First-principles data

[r2SCAN meta-GGA] BaZn3 (Pmmn): plasma energy (a) = 5.4 eV, plasma energy (b) = 4.8 eV, plasma energy (c) = 2.0 eV